Within DFT (r2SCAN), rock salt germanium selenide is found to have a conventional cell volume of 177.3 Å³ and a number of atoms in the cell of 8.

Within SevenNet-0 (machine-learned potential), VAs (I41md) is found to have a conventional cell volume (Z = 4) of 123.0 Å³ and a volume per atom of 15.38 Å³.

Within DFT (r2SCAN), Y3Ge2 (P4/mbm) is found to have a conventional cell volume of 245.1 Å³ and a number of atoms in the cell of 10.

Within r2SCAN+rVV10, ZnIn2SiP4 (I-4, tetragonal) is found to have a conventional cell volume (16 atoms) of 349.6 Å³.